[r2SCAN+rVV10] hcp Y: volume of the conventional unit cell (2 atoms) = 66.62 Å³
[MACE-MPA-0 (machine-learned potential)] VPd₄Si₅ (vanadium palladium silicide) in P3m1, No. 156: volume of the conventional unit cell = 160.1 Å³, number of atoms in the cell = 10
[r2SCAN+rVV10] KSn2Sb2 in C2/m: volume of the conventional unit cell (Z = 2) = 333.2 Å³
[PBEsol] S₇TeTi₄ in R3m, No. 160: volume of the conventional unit cell (hexagonal axes) = 700.8 Å³, number of atoms in the cell = 36
[r2SCAN] W₂Fe₂₁B₆ (tungsten iron boride) in Fm3̄m, No. 225: volume of the conventional unit cell = 1210 Å³, number of formula units Z = 4
[r2SCAN] Al₂MnNiRh₂Ti₂ in P4̄m2, No. 115: volume of the conventional unit cell = 105.9 Å³, number of formula units Z = 1
[PBEsol] intermetallic SrMgHfPt₂ in I4̄m2, No. 119: volume of the conventional unit cell (10 atoms) = 219.9 Å³
[optB88-vdW] Ga2In2AsSb3 in Pm: volume of the conventional unit cell = 250.6 Å³, number of formula units Z = 1